Crystal & Space group & Theory & Heat capacity at constant pressure at 300 K by a learned potential [J/(mol K)] \\
\hline
columbite-type zinc metavanadate (ZnV2O6) & - & a learned potential, quasi-harmonic to first order, at constant pressure, on a structure that the potential relaxed and DFT didn't & 165.6 \\
orthorhombic NbCoB$_{2}$ & Pnma & a learned potential, quasi-harmonic to first order, at constant pressure, on a structure that the potential relaxed and DFT didn't & 72.4 \\